Calculated properties

According to derived from HSE06, and from the study of a defect (r2SCAN, against HSE06's band edges), Pb(Bi) in Bi12SiO20 (I23) has a distance of the dopant's acceptor level from the nearer band edge of 0.90 eV.